Calculated properties

Compound  Symmetry  System  Theory  Result  measured
orthorhombic Bi<sub>4</sub>Ti<sub>3</sub>O<sub>12</sub>  Aea2, No. 41  -  an independent-particle absorption spectrum (r²SCAN, shifted to HSE06's gap)  computed offset of the absorption edge above E<sub>g</sub> 0.26 eV; Δn(589 nm) 0.074; n(589 nm) 2.47  Bi4Ti3O12 (phase not stated): refractive index = 2.6725 (at 589 nm)
CuInTeS  I212121  gap: own, wavelength: 589, thickness: 500  DFT (r2SCAN)  computed offset of the absorption edge above E<sub>g</sub> 0.04 eV; computed Kane energy E<sub>P</sub> of the lowest direct interband transition 1.57 eV; n(589 nm) 3.44; Δn(589 nm) 0.212  -